First-principles data

According to DFT-r2SCAN, δ-Pd₂Al₃ (P3̄m1) has an incompressibility of 141 GPa. According to r2SCAN+rVV10, cubic Ni₅Se₈ (nickel selenide) (F4̄3m) has an incompressibility of 75 GPa. According to r2SCAN+U, Ba2V3O9 (P21) has an incompressibility of 54 GPa. At the PET-OMat-S (machine-learned potential) level, orthorhombic Ce₄CuPt₃In₂ intermetallic (Amm2) shows an incompressibility of 85 GPa. At the DFT-r2SCAN level, Ti2Si3Se (Cmcm) shows an incompressibility of 111 GPa. According to DFT-r2SCAN, tetragonal BaPd₂GeAs (I4/mmm) has an incompressibility of 82 GPa. According to r2SCAN+rVV10, monoclinic C₁₀H₆N₂S₂ (C2/c) has an incompressibility of 14 GPa. According to MACE-MPA-0 (machine-learned potential), orthorhombic CuSbTe₃ (Cmc2₁) has an incompressibility of 37 GPa. At the DFT-r2SCAN level, monoclinic Mg₃Si₂As₄ (C2/c) shows an incompressibility of 58 GPa. According to DFT-r2SCAN, cubic VFeIrGa intermetallic (F4̄3m) has an incompressibility of 214 GPa. According to r2SCAN+rVV10, triclinic C₁₈H₁₈N₂ (P1̄) has an incompressibility of 12 GPa. According to DFT-r2SCAN, ScFeRu2C (P4/mmm) has an incompressibility of 217 GPa.